[r2SCAN+rVV10] 2H-MoSeS: electrons per atom (filled shells, Mo 4d) = 5.2, band centre from the valence band top (filled shells, Mo 4d) = -3.37 eV, electrons per atom (filled shells, Se 4p) = 4.2, band centre from the valence band top (filled shells, Se 4p) = -3.70 eV, electrons per atom (filled shells, S 3p) = 4.3, band centre from the valence band top (filled shells, S 3p) = -3.86 eV
[r2SCAN] hexagonal HfPdZn4 in P6/mmm, no. 191: electrons per atom (filled shells, Hf 5d) = 3.8, band centre from the Fermi level (filled shells, Hf 5d) = -2.37 eV, electrons per atom (filled shells, Pd 4d) = 9.4, band centre from the Fermi level (filled shells, Pd 4d) = -3.48 eV, electrons per atom (filled shells, Zn 3d) = 10, band centre from the Fermi level (filled shells, Zn 3d) = -7.66 eV
[r2SCAN+rVV10] Ca(H2SO4)2(HSO4)2 in P-1: electrons per atom (filled shells, H 1s) = 0.4, band centre from the valence band top (filled shells, H 1s) = -8.23 eV, electrons per atom (filled shells, S 3p) = 1.3, band centre from the valence band top (filled shells, S 3p) = -6.21 eV, electrons per atom (filled shells, O 2p) = 4.9, band centre from the valence band top (filled shells, O 2p) = -2.87 eV
[r2SCAN] orthorhombic Nb3AuC in Cmcm, no. 63: electrons per atom (filled shells, Nb 4d) = 4.1, band centre from the Fermi level (filled shells, Nb 4d) = -2.65 eV, electrons per atom (filled shells, Au 5d) = 9.4, band centre from the Fermi level (filled shells, Au 5d) = -5.42 eV, electrons per atom (filled shells, C 2p) = 3.2, band centre from the Fermi level (filled shells, C 2p) = -4.37 eV
[r2SCAN] orthorhombic LaPt3In2 in Pnma, no. 62: electrons per atom (filled shells, La 5d) = 2.1, band centre from the Fermi level (filled shells, La 5d) = -3.20 eV, electrons per atom (filled shells, La 4f) = 0.2, band centre from the Fermi level (filled shells, La 4f) = -2.43 eV, electrons per atom (filled shells, Pt 5d) = 9.0, band centre from the Fermi level (filled shells, Pt 5d) = -3.21 eV
[r2SCAN] Sc4TiTa3N8 in R-3m: electrons per atom (filled shells, N 2p) = 4.2, band centre from the Fermi level (filled shells, N 2p) = -5.47 eV
[r2SCAN] ErScO2Te in P21/m: electrons per atom (filled shells, Er 5d) = 1.5, band centre from the valence band top (filled shells, Er 5d) = -4.54 eV, electrons per atom (filled shells, Sc 3d) = 1.3, band centre from the valence band top (filled shells, Sc 3d) = -4.44 eV, electrons per atom (filled shells, O 2p) = 4.9, band centre from the valence band top (filled shells, O 2p) = -4.76 eV
[r2SCAN] tetragonal La2Pd4Pt2P in I4/mmm, no. 139: electrons per atom (filled shells, Pt 5d) = 8.9, band centre from the Fermi level (filled shells, Pt 5d) = -3.70 eV, electrons per atom (filled shells, P 3p) = 3.6, band centre from the Fermi level (filled shells, P 3p) = -5.35 eV
[r2SCAN] orthorhombic Cu2CdGeTe2S2 in Fmm2, no. 42: electrons per atom (filled shells, Cu 3d) = 9.8, band centre from the valence band top (filled shells, Cu 3d) = -2.21 eV, electrons per atom (filled shells, Cd 4d) = 10, band centre from the valence band top (filled shells, Cd 4d) = -9.19 eV, electrons per atom (filled shells, Ge 4s) = 1.4, band centre from the valence band top (filled shells, Ge 4s) = -10.20 eV
[r2SCAN+rVV10] monoclinic ordered Cs0.4Li0.6I in C2/m, no. 12: electrons per atom (filled shells, Cs 5p) = 6.0, band centre from the valence band top (filled shells, Cs 5p) = -7.20 eV, electrons per atom (filled shells, I 5p) = 5.7, band centre from the valence band top (filled shells, I 5p) = -1.03 eV
[r2SCAN+U] triclinic TiV(PO4)2 in P1, no. 1: electrons per atom (filled shells, O 2p) = 5.0, band centre from the valence band top (filled shells, O 2p) = -5.51 eV
[r2SCAN+rVV10] monoclinic C10H9F3N2O in P2_1, no. 4: electrons per atom (filled shells, C 2p) = 2.6, band centre from the valence band top (filled shells, C 2p) = -5.29 eV, electrons per atom (filled shells, H 1s) = 0.6, band centre from the valence band top (filled shells, H 1s) = -6.15 eV, electrons per atom (filled shells, O 2p) = 4.8, band centre from the valence band top (filled shells, O 2p) = -4.60 eV
[r2SCAN] Tl2Ta2(HP5O16)(PO4)2 in P21/m: electrons per atom (filled shells, H 1s) = 0.3, band centre from the valence band top (filled shells, H 1s) = -8.83 eV, electrons per atom (filled shells, P 3p) = 1.1, band centre from the valence band top (filled shells, P 3p) = -6.04 eV, electrons per atom (filled shells, O 2p) = 4.9, band centre from the valence band top (filled shells, O 2p) = -3.63 eV
[r2SCAN+U] Ba2CaCu3O6 in P4/mmm: electrons per atom (filled shells, Ba 5p) = 5.9, band centre from the Fermi level (filled shells, Ba 5p) = -11.01 eV, electrons per atom (filled shells, Cu 3d) = 9.3, band centre from the Fermi level (filled shells, Cu 3d) = -3.41 eV, electrons per atom (filled shells, O 2p) = 5.2, band centre from the Fermi level (filled shells, O 2p) = -2.25 eV
[r2SCAN] Ti5NbC5 in C2/m: electrons per atom (filled shells, Ti 3d) = 2.7, band centre from the Fermi level (filled shells, Ti 3d) = -2.89 eV, electrons per atom (filled shells, Nb 4d) = 3.9, electrons per atom (filled shells, C 2p) = 3.3, band centre from the Fermi level (filled shells, C 2p) = -3.58 eV
[r2SCAN] hexagonal ScCr6Si6 in P6/mmm, no. 191: electrons per atom (filled shells, Sc 3d) = 2.0, band centre from the Fermi level (filled shells, Sc 3d) = -2.58 eV, electrons per atom (filled shells, Cr 3d) = 5.3, band centre from the Fermi level (filled shells, Cr 3d) = -2.36 eV, electrons per atom (filled shells, Si 3p) = 2.8, band centre from the Fermi level (filled shells, Si 3p) = -4.01 eV